Computed values

MgS (F-43m)
functional: r2SCAN+rVV10
direction-averaged CLTE at 300 K (full QHA with r2SCAN): 5.2 10⁻⁶/K
degree of cancellation of the positive thermal expansivity contribution by negative-γ phonon modes at T = 300 K (r2SCAN meta-GGA): 35 %
abs(mean α_L − 17 × 10⁻⁶/K) at 300 K (r²SCAN+vdW): 11.88 10⁻⁶/K
lab value: MgS (cubic, Fm-3m): linear thermal expansion coefficient 14.6 10⁻⁶/K

C40 WSi2
functional: r²SCAN
direction-averaged CLTE at 300 K (full QHA with r2SCAN): 7.5 10⁻⁶/K
degree of cancellation of the positive thermal expansivity contribution by negative-γ phonon modes at T = 300 K (r2SCAN meta-GGA): 0.00 %
lab value: WSi2 (tetragonal, I4/mmm): linear thermal expansion coefficient 7.9 10⁻⁶/K

CaTe3O8 (C2/c)
functional: r²SCAN
direction-averaged CLTE at 300 K (full QHA with r2SCAN): 11.9 10⁻⁶/K
degree of cancellation of the positive thermal expansivity contribution by negative-γ phonon modes at T = 300 K (r2SCAN meta-GGA): 5 %